- CuMnSn₂Te₅ (Cmc2₁): r2SCAN+rVV10 net moment 0.34 μB per atom
- C18H30CoN8O10 (P-1): r2SCAN+rVV10 magnetisation 0.060 T